Formula, Symmetry, System, Functional, Remark, Result
IrS₂, No. 62, "fluorine incorporated on the sulfur sublattice, on the 4c site with fractional coordinates (0.49, 0.25, 0.72)", HSE06, -, transition level above valence band (+1/0) 0.89 eV; transition level below conduction band (+1/0) 0.24 eV; transition level above valence band (0/-1) 1.07 eV; transition level below conduction band (0/-1) 0.06 eV
BiFe₂ScO₆, No. 146, -, r²SCAN+U, -, theoretical least direct gap 2.37 eV; theoretical band gap with spin-orbit coupling 2.22 eV
pyrite-type RuS₂, No. 205, valence-band holes, HSE06+SOC, -, Seebeck coefficient at 900 K (doping 1e+18 per cm³) 904 μV/K; Seebeck coefficient at 900 K (doping 1e+19 per cm³) 706 μV/K; Seebeck coefficient at 900 K (doping 1e+20 per cm³) 508 μV/K; Seebeck coefficient at 900 K (doping 1e+21 per cm³) 309 μV/K
Co₃Pt₄Cu, No. 123, "(110) surface plane, 7.6 Å thick film", r2SCAN, -, density of states within about 0.2 eV of the Fermi level 0.816 states/eV per atom; spin polarisation near the Fermi level -47.92 %; largest spin moment on one atom 2.267 μB
Cd–diamond(111) interface, -, -, r2SCAN, -, interface energy 4.00 J/m²
W₂S, No. 129, -, r²SCAN+D3(BJ), -, lowest optical phonon at the zone centre (negative if imaginary) 67.05 cm⁻¹
"amorphous indium-gallium-zinc-oxygen (14.3 at.% In, 14.3 at.% Ga, 14.3 at.% Zn and 57.1 at.% O)", -, platinum incorporated on the indium site, HSE06, this method missed its lab check; a learned potential made the glass; only 2 of 6 sites gave a value, standard deviation over sites of the vertical level above valence band (charge -2 to -3) 0.31 eV
CaMn₂O₂(PO₄)₂, No. 70, -, r²SCAN+U, -, mean Bader charge (Ca) 1.69 e; mean Bader charge (Mn) 2.07 e; mean Bader charge (P) 3.88 e; mean Bader charge (O) -1.36 e
AgSbF₈, No. 2, -, optB86b-vdW, -, energy of formation -1.77 eV/atom
CdZn₄Te₄S, No. 44, cadmium vacancy, HSE06, -, transition level above valence band (-1/-2) 0.57 eV; transition level below conduction band (-1/-2) 1.44 eV
CuAl2O4, I41/amd, -, "a search for hops corrected in HSE06 (with a learned potential, which alone relaxed some or all structures)", -, "migration barrier for O by vacancies in all three directions, by HSE06 1.02 eV"
SrLaAgSe2S, Cmcm, "F on S's site, in the growth that favours it most", r²SCAN+rVV10 with HSE06 band edges, further charges may be stable, formation energy with Fermi level at valence band top (charge +1) 1.10 eV; formation energy with Fermi level at valence band top (charge -1) 4.57 eV
Cs3SbO3, P213, "(100) surface, ending in 2 Cs over O", r²SCAN+rVV10, -, filled surface states above valence top 0.18 eV; tensile surface stress averaged over directions 0.4 N/m
NiPt₉Al₂, No. 123, -, r2SCAN, -, mean Bader charge (Ni) 0.56 e; mean Bader charge (Pt) -0.55 e; mean Bader charge (Al) 2.19 e
La2Y2Rh3, I213, -, r2SCAN, -, interband ε2 (0.5 eV) 55; interband ε2 (0.75 eV) 39; interband ε2 (1 eV) 41; interband ε2 (1.25 eV) 26; interband ε2 (1.5 eV) 27; interband ε2 (2 eV) 23
hafnon (HfSiO₄), -, hafnium self-interstitial, HSE06, -, zero phonon line (electron capture at charge +4) 4.01 eV; mean phonon energy (electron capture at charge +4) 55 meV; emission width at 300 K (electron capture at charge +4) 0.78 eV
Zr2MoRu, P4/mmm, -, r2SCAN, -, interband ε2 (0.5 eV) 82; interband ε2 (0.75 eV) 32; interband ε2 (1 eV) 21; interband ε2 (1.25 eV) 18; interband ε2 (1.5 eV) 22; interband ε2 (2 eV) 20
Li₃NbO₃, No. 31, non-spin-polarized, r2SCAN, -, energy of formation -2.28 eV/atom
BiCuP₂Se₆, No. 148, -, r²SCAN+rVV10, -, rms displacement along one axis at 298 K (Bi) 0.138 Å; rms displacement along one axis at 298 K (Cu) 0.169 Å; rms displacement along one axis at 298 K (P) 0.125 Å; rms displacement along one axis at 298 K (Se) 0.145 Å
"Sc₃Si₅–Si(001) interface, with interfacial As", -, -, r2SCAN, -, interface energy 0.73 J/m²
Cs₃PaU₂As₆, No. 12, -, r²SCAN+rVV10, -, "electrons per atom (filled shells, Cs 5p) 5.9; band centre from the valence band top (filled shells, Cs 5p) -8.97 eV; electrons per atom (filled shells, Pa 6d) 2.9; electrons per atom (filled shells, Pa 5f) 1.6; band centre from the valence band top (filled shells, Pa 5f) -0.65 eV; electrons per atom (filled shells, U 6d) 2.7"
MgS, No. 160, -, r²SCAN+SOC, -, valence spin splitting 0.00 meV; conduction spin splitting 0.00 meV
Y₂NiRu, No. 123, -, r2SCAN, -, energy of formation -0.33 eV/atom
BeNH, No. 129, -, r²SCAN+rVV10, -, electron mass (in the ab plane) 0.46 m_e; electron mass (along c) 0.68 m_e
HgCdSe₂, No. 26, -, LDA, doubtful: it includes the strain energy of another functional's geometry, energy of formation -0.33 eV/atom
BaAgSi, No. 71, -, r2SCAN, -, field gradient Vzz (Ba) 5.12 ×10²¹ V/m²; field gradient's asymmetry (Ba) 0.67; quadrupole coupling size (Ba) 29.2 MHz; highest NQR line (Ba) 15.7 MHz; field gradient Vzz (Ag) 11.1 ×10²¹ V/m²; field gradient's asymmetry (Ag) 0.99
CaAcPTe, No. 160, -, r²SCAN+rVV10 shifted to the HSE06 gap, -, theoretical onset above band gap 0.56 eV; onset of direct absorption at 10 per μm 2.29 eV; direct absorption at 589 nm 0.00 per μm; efficiency of an ideal solar cell 0.5 μm thick by direct absorption 13.5 %
NiBi₄, No. 125, -, r²SCAN+rVV10, -, states at the Fermi level 0.49 per eV per atom
Ca₂SnO₄, No. 55, calcium-on-tin antisite, r²SCAN with HSE06 band edges, -, transition level above valence band (-1/-2) 2.11 eV; transition level below conduction band (-1/-2) 2.39 eV
YZr₂Ge₄, No. 71, -, PET-OMAD-S (machine-learned potential), without LO-TO splitting, top optical phonon 247 cm-1
bilayer with HfSe₃ on top of CdI₂, -, -, r²SCAN+rVV10 with HSE06 band edges, this method failed a lab check: barrier for holes, hole barrier from the lower sheet into the upper -0.974 eV
Mg2RuGe, P63/mmc, -, r²SCAN+rVV10, -, theoretical band gap 0.00 eV